Simulation summary

compound	method	remark	result
junction between CdS0.25Te0.75 and MgS0.125Te0.875 on a (110) Cd0.5Mg0.5Te substrate	HSE06+SOC	-	CBO (MgS0.125Te0.875 relative to CdS0.25Te0.75) 1.079 eV; VBO (CdS0.25Te0.75 relative to MgS0.125Te0.875) 0.519 eV; calculated Eg(CdS0.25Te0.75) 1.011 eV; calculated Eg(MgS0.125Te0.875) 2.608 eV
junction between β-Al0.75Ga1.25O3 and β-Al0.5Ga1.5O3 on a (010) β-Al0.5Ga1.5O3 substrate	a dielectric-dependent hybrid+SOC	-	CBO (β-Al0.5Ga1.5O3 relative to β-Al0.75Ga1.25O3) -0.292 eV; calculated Eg(β-Al0.75Ga1.25O3) 5.912 eV; calculated Eg(β-Al0.5Ga1.5O3) 5.583 eV
junction between Al0.9375Ga0.0625Sb and In0.5Ga0.5As0.875Sb0.125 on a (001) GaSb substrate	HSE06+SOC	-	CBO (In0.5Ga0.5As0.875Sb0.125 relative to Al0.9375Ga0.0625Sb) -1.28 eV; VBO (Al0.9375Ga0.0625Sb relative to In0.5Ga0.5As0.875Sb0.125) -0.0462 eV; calculated Eg(Al0.9375Ga0.0625Sb) 1.42 eV; calculated Eg(In0.5Ga0.5As0.875Sb0.125) 0.0971 eV
junction between Sr0.5Pb0.5Zr0.75Ti0.25O3 and Ba0.5Pb0.5SnO3 on a (001) Sr0.5Pb0.5Zr0.75Ti0.25O3 substrate	a dielectric-dependent hybrid+SOC	this method failed a lab check: barrier for electrons	CBO (Ba0.5Pb0.5SnO3 relative to Sr0.5Pb0.5Zr0.75Ti0.25O3) -1.282 eV
junction between Zn0.125Cd0.875Se0.875Te0.125 and In0.1875Al0.8125P0.0625Sb0.9375 on a (110) GaSb substrate	HSE06+SOC	this method failed a lab check: barrier for electrons	CBO (In0.1875Al0.8125P0.0625Sb0.9375 relative to Zn0.125Cd0.875Se0.875Te0.125) 1.049 eV
junction between Al0.9375Ga0.0625As and Al0.3125Ga0.6875As on a (001) GaAs substrate	HSE06+SOC	-	CBO (Al0.3125Ga0.6875As relative to Al0.9375Ga0.0625As) 0.115 eV; VBO (Al0.9375Ga0.0625As relative to Al0.3125Ga0.6875As) -0.366 eV; calculated Eg(Al0.9375Ga0.0625As) 1.968 eV; calculated Eg(Al0.3125Ga0.6875As) 1.718 eV
junction between K0.5Na0.5Nb0.75Sb0.25O3 and CaSnO3 on a (001) BiAl0.25Sc0.75O3 substrate	a dielectric-dependent hybrid+SOC	this method failed a lab check: barrier for electrons	CBO (CaSnO3 relative to K0.5Na0.5Nb0.75Sb0.25O3) 0.962 eV
junction between GaAs and In0.25Ga0.75P on a (001) GaAs substrate	HSE06+SOC	-	CBO (In0.25Ga0.75P relative to GaAs) 0.247 eV; VBO (GaAs relative to In0.25Ga0.75P) 0.367 eV; calculated Eg(GaAs) 1.304 eV; calculated Eg(In0.25Ga0.75P) 1.919 eV